Formula, Space group, Case, Theory, Result
YTaAl, P4/nmm, -, r²SCAN, ε′(633 nm) -1.3; absorptive part ε2 of the complex permittivity for 633 nm light 17
BiInSe2, C2/m, "(001) facet, terminated by a half-occupied layer of Se, with In beneath", r2SCAN+rVV10, work function φ 4.27 eV
BaScO2F, P4/mmm, -, r²SCAN, me* (∥ ab) 0.97 m₀; c-axis electron effective mass 0.80 m₀
Tl3Np3TiS8, R-3m, -, HSE, "calculated smallest direct band-gap energy Eg,dir 0.22 eV"
perovskite YGaO3, -, -, r²SCAN, average static dielectric constant 18.3; mean energy ⟨ħω⟩ of the polar phonon modes 74 meV; mean phonon frequency 43 meV
C12H11N3, P21, -, r2SCAN+rVV10, energy separation between the two highest valence bands 0.00 eV
Y3Pd5Al, Imma, -, r²SCAN, ΔHf -0.94 eV/atom
Tl2CdSnSe4, I-42m, -, optB86b-vdW, ΔHf -0.45 eV/atom